KNi4Se4 (space group #65), double counting: fixed, kelvin: 600 / PBEsol+DMFT at 600 K with a fixed double counting, paramagnetic / DMFT gap in the paramagnetic phase: 0.0 eV / DMFT mass enhancement: 1.6 / linear specific-heat coefficient γ (DMFT, per f.u.): 47.9 mJ/(mol K²) / largest long-time local moment (z component, paramagnetic DMFT): 0.3 Bohr magnetons / max. local √⟨m_z²⟩ (DMFT): 1.08 Bohr magnetons